Computed values

| crystal | symmetry | theory | remark | ΔH$_f$ [eV/atom] | experiment |
|---|---|---|---|---|---|
| thallium tin bromide Tl$_2$SnBr$_6$ | Fm$\bar{3}$m, no. 225 | WC | doubtful: it includes the strain energy of another functional's geometry | -0.85 | - |
| intermetallic Ta$_3$Mo$_5$ | Im$\bar{3}$m, no. 229 | DFT (LDA) | doubtful: it includes the strain energy of another functional's geometry | -0.14 | - |
| intermetallic Ni$_3$Fe | Pmmm, no. 47 | DFT-HSE06 | - | -0.16 | - |
| KSbF$_6$ | Fm$\bar{3}$m, no. 225 | PET-MAD-S 1.6 (machine-learned potential) | - | -2.75 | - |
| terbium titanium oxide Tb$_2$Ti$_2$O$_7$ | C2/m, no. 12 | B3LYP | - | -3.69 | - |
| Sr$_2$Si$_3$Al$_5$ | P$\bar{4}$m2, no. 115 | WC | - | -0.21 | - |
| Bi$_2$NbO$_4$Cl$_3$ | P2$_1$/m, no. 11 | r2SCAN+rVV10 | - | -1.90 | - |
| Sr2ZnIn2 | C2/m | DFT-r2SCAN | - | -0.47 | - |
| La$_8$Bi$_2$AsP$_3$Te$_2$ | C2/m, no. 12 | DFT-PBEsol | - | -1.48 | - |
| titanium oxide Ti$_2$O$_3$ | Immm, no. 71 | DFT-HSE06 | - | -3.09 | Ti2O3 (R-3c): formation enthalpy -1518 kJ/mol (298 K) |
| Y4In2O | P21/m | DFT-r2SCAN | - | -1.30 | - |
| intermetallic Fe$_2$In | P$\bar{3}$m1, no. 164 | RPA@PBEsol | doubtful: it includes the strain energy of another functional's geometry | 0.13 | - |
| rubidium thallium iron iodide RbTlFe$_2$I$_8$ | C2/m, no. 12 | r2SCAN+U+rVV10 | - | -0.54 | - |
| yttrium protactinium arsenide YPaAs$_2$ | I4$_1$/amd, no. 141 | DFT-r2SCAN | - | -1.49 | - |
| GeTe | R$\bar{3}$m, no. 166 | optB88-vdW | doubtful: it includes the strain energy of another functional's geometry | -0.11 | GeTe (R3m): formation enthalpy -33.5 kJ/mol |
| silver indium tin antimonide Ag$_4$In$_2$SnSb | Pm, no. 6 | mBEEF | doubtful: it includes the strain energy of another functional's geometry | 0.01 | - |